Calculated properties

Task: estimate the DFT-PBEsol result for trigonal As2 C2 Ti3 Zr1 (P3m1, trigonal).
Answer: lowest optical-branch frequency at the BZ center (negative for an imaginary mode) 116.8 1/cm, basal-plane ρe-ph at room temperature 42.92 μΩ·cm, ρph(300 K) along c 31.52 μΩ·cm, electron-phonon coupling parameter 0.600 and 300 K electron mean free path 3.611 nm

Q: What does GFN1-xTB (tight binding) give for wurtzite GaN (+4.5% shear strain between [1-100] and [11-20])?
A: The lowest optical-branch frequency at the BZ center (negative for an imaginary mode) is 96.72 1/cm.

Task: estimate the MACE-MPA-0 (machine-learned potential) result for YZr3Al8 (R3m).
Answer: lowest optical-branch frequency at the BZ center (negative for an imaginary mode) 102.4 1/cm

Q: What does DFT-PBEsol give for tetragonal Al2 Se4 Zn1 (P-42m, tetragonal)?
A: The lowest optical-branch frequency at the BZ center (negative for an imaginary mode) is 77.19 1/cm, the direction-averaged optical dielectric constant is 6.660, the long-wavelength index of refraction (isotropic average) is 2.581 and the signed birefringence (nε − nω) is 0.003.